Calculated properties

We ran PBEsol+DMFT on Ni<sub>4</sub>Ag<sub>5</sub> (I4/mmm) (on the lattice of Ni4Cu5) and found that its largest paramagnetic-state d-shell local moment at long times is 0.169 μ_B, its largest instantaneous d-electron local moment is 0.949 μ_B and its quasiparticle mass enhancement is 1.721. We ran r2SCAN on chalcopyrite zinc silicon nitride and found that its elastic modulus c<sub>11</sub> is 330 GPa, its elastic modulus c<sub>12</sub> is 148 GPa, its elastic modulus c<sub>13</sub> is 171 GPa, its elastic modulus c<sub>33</sub> is 313 GPa, its elastic modulus c<sub>44</sub> is 183 GPa and its elastic modulus c<sub>66</sub> is 164 GPa. When trigonal MgI<sub>2</sub>(0001) deposited on SnSe(100) (Pnma) is calculated with r²SCAN+rVV10, the work of interfacial separation is 0.242 J/m^2, the shortest nearest-neighbour distance across the interface is 3.74 Å and the interface dipole barrier is -0.170 eV. When W2S3Se (R3m) (R3m order with 5% unlike pairs) is calculated with r²SCAN+D3(BJ)-ATM, the ΔE<sub>f</sub> is -0.89 eV per atom. When BaMg<sub>2</sub>Ga<sub>2</sub> (I4/mmm) is calculated with r2SCAN, the bulk modulus B<sub>0</sub> is 41 GPa. When holes in Li4Ca3Si2N6 (C2/m) is calculated with HSE06+SOC, the maximum power factor per unit relaxation time (PF/τ) at 300 K is 13 ×10¹⁰ W/(m K² s), the maximum power factor per unit relaxation time (PF/τ) at 600 K is 29 ×10¹⁰ W/(m K² s) and the maximum power factor per unit relaxation time (PF/τ) at 900 K is 39 ×10¹⁰ W/(m K² s). We ran r2SCAN on ordered Cs<sub>1.5</sub>K<sub>0.5</sub>S (P-4m2) and found that its hole conductivity effective mass (directional harmonic mean) is 2.214 m_0. We ran r2SCAN on Ti<sub>6</sub>O (P-31m) (+1% uniaxial strain along [11-20]) and found that its electronic density of states near the Fermi level (within about 0.2 eV) is 0.691 states/eV per atom, its total energy per atom referenced to zero strain is 0.746 meV atom⁻¹ and its σ<sub>uniaxial</sub> (tensile > 0) is 1.587 GPa. When 99Ru Mössbauer spectroscopy of pyrochlore Ho<sub>2</sub>Ru<sub>2</sub>O<sub>7</sub> is calculated with r2SCAN, the δ(Ru) relative to metallic Ru is -0.24 mm/s, the quadrupole coupling eQV_zz at the Ru site is -1.19 mm/s, the main component V<sub>zz</sub> of the EFG tensor at Ru is -15.3 ×10²¹ V/m² and the EFG asymmetry parameter η at the Ru site is 0.04. We ran r²SCAN+SOC on n-type carriers in calcium aluminum pentahydride (CaAlH<sub>5</sub>) (P2<sub>1</sub>/c) and found that its S (300 K, doping 1e+18 cm⁻³) is -461 uV/K, its S (300 K, doping 1e+19 cm⁻³) is -266 uV/K and its S (300 K, doping 1e+20 cm⁻³) is -102 uV/K. We ran r2SCAN on Sc<sub>4</sub>RhAg<sub>3</sub> (P4/mmm) and found that its Sc 3d PDOS at E<sub>F</sub> (states/eV/Sc atom) is 0.84, its Rh 4d PDOS at E<sub>F</sub> (states/eV/Rh atom) is 0.56 and its Ag 4d PDOS at E<sub>F</sub> (states/eV/Ag atom) is 0.074. When Ti<sub>2</sub>Ni<sub>2</sub>SiGe (Pmc2<sub>1</sub>) (4 + 4 superlattice) is calculated with r2SCAN, the density is 6.515 g/cm3, the ⟨d<sub>NN</sub>⟩ is 2.408 Å, the lattice parameter a is 3.681 Å, the unit cell dimension b is 14.07 Å, the unit-cell edge length c is 6.178 Å and the average distance between Si and its 9 nearest neighbours is 2.478 Å. We ran r2SCAN on Mg<sub>2</sub>Ag<sub>5</sub>Zn (Pbam) and found that its CIE L* is 87, its a* coordinate in CIELAB color space is 4, its CIE 1976 b* coordinate is -1 and its chroma C* is 4. When electrons in GeB4O7 (Pmn21) is calculated with HSE06+SOC, the maximum power factor per unit relaxation time (PF/τ) at 300 K is 3.8 ×10¹⁰ W/(m K² s), the maximum power factor per unit relaxation time (PF/τ) at 600 K is 9.9 ×10¹⁰ W/(m K² s) and the maximum power factor per unit relaxation time (PF/τ) at 900 K is 16 ×10¹⁰ W/(m K² s). We ran HSE06 on the Mg<sub>Ti</sub>-Mg<sub>Ti</sub> complex in rutile (titanium dioxide) (remark: sensitive to the host's soft mode) and found that its metastable trap level E<sub>t</sub> − E<sub>v</sub> (-/2-) is 0.63 eV, its metastable trap depth E<sub>c</sub> − E<sub>t</sub> (-/2-) is 2.75 eV, its metastable trap level E<sub>t</sub> − E<sub>v</sub> (2-/3-) is 0.74 eV and its metastable trap depth E<sub>c</sub> − E<sub>t</sub> (2-/3-) is 2.65 eV. When ScLaAl<sub>2</sub>Si<sub>2</sub> (P-3m1) is calculated with HSE06, the theoretical band gap is 0.00 eV. We ran r2SCAN on PdCu<sub>6</sub>Zn<sub>2</sub> (C2/m) and found that its C<sub>abs</sub>/V of a small sphere in water (400–700 nm) is 29 μm²/μm³ and its C<sub>abs</sub>/V of a small sphere in water (700–1350 nm) is 1.1 μm²/μm³. Experiment gives SiO2 (amorphous) an electron mass of 0.5 m_e (film, tunnelling effective mass, thermally grown thin oxide, Fowler-Nordheim tunnelling). We ran r2SCAN on SiO2 (C2/m) and found that its average electron effective mass is 0.68 m_0. We ran r2SCAN on Ge<sub>3</sub>O<sub>4</sub> (P4<sub>2</sub>/mbc) (at 600 K) and found that its wavenumber below which modes carry 50% of the heat in a polycrystal with 100 nm grains is 61 cm^-1 and its wavenumber below which modes carry 90% of the heat in a polycrystal with 100 nm grains is 296 cm^-1. We ran r2SCAN on ScAlO3 (P21/m) and found that its Froehlich coupling parameter of the electron polaron is 4.66, its binding energy of the electron polaron is 448 meV and its effective longitudinal optical phonon frequency is 89 meV. When CaCu<sub>8</sub>Sb<sub>4</sub> (I4/m) is calculated with r2SCAN, the cell volume per atom is 18.0 A^3/atom. We ran r2SCAN on Sc<sub>5</sub>ON<sub>4</sub> (Immm) and found that its C<sub>abs</sub>/V of a small sphere in water (400–700 nm) is 3.0 μm²/μm³ and its C<sub>abs</sub>/V of a small sphere in water (700–1350 nm) is 31 μm²/μm³. We ran r²SCAN+rVV10 on NbRuTe (R-3m) and found that its Ru 4d PDOS at E<sub>F</sub> (states/eV/Ru atom) is 0.44, its Nb 4d PDOS at E<sub>F</sub> (states/eV/Nb atom) is 0.70, its Te 5s PDOS at E<sub>F</sub> (states/eV/Te atom) is 0.015 and its Te 5p PDOS at E<sub>F</sub> (states/eV/Te atom) is 0.49. When ML arsenene on an Ir(110) electrode is calculated with r²SCAN+rVV10 (remark: the sheet didn't stay whole), the energy per unit area to separate the interface into unrelaxed slabs is 3.005 J/m^2, the height of the monolayer above the substrate surface is 2.011 Å and the contact work function is 4.909 eV.